Simulation summary

Calculations on Mg3WO6 (magnesium tungsten oxide) in P2_1/c with r2SCAN meta-GGA yield a self-trapped electron level depth of 1.67 eV and an E_ST (electron) of 0.64 eV.